Computed values

compound & symmetry & functional & vibrational free energy F_vib at T = 50 K [meV/atom] & vibrational free energy F_vib at T = 100 K [meV/atom] & vibrational free energy F_vib at T = 200 K [meV/atom] & vibrational free energy F_vib at T = 298 K [meV/atom] & vibrational free energy F_vib at T = 600 K [meV/atom] & vibrational free energy F_vib at T = 1000 K [meV/atom] \\
\hline
AlGa₂Cu₈ & C2/m, #12 & r2SCAN & 31 & 28 & 10 & -19 & -151 & -384 \\
Zn₂CaSrF₈ & I-4, #82 & r2SCAN & 45 & 42 & 28 & 4 & -109 & -316 \\
Ga₄CdP₄S & R3m, #160 & r2SCAN & 43 & 40 & 26 & 1 & -113 & -323 \\
RbLiN₂H₄ & Pnma, #62 & r2SCAN+rVV10 & 175 & 173 & 165 & 150 & 77 & -64 \\